Computed values

Q: What does r2SCAN+U+rVV10 give for V$_3$OF$_{11}$ (P2$_1$, monoclinic)?
A: The hole mass within layers is 5.7 m_e, the hole density of states mass is 11 m_e, the effective density of valence states at 300 K is 9.1e+20 per cm³, the distance to the next valence band of its spin is 0.00 eV and the distance to the valence top of the other spin is 0.26 eV.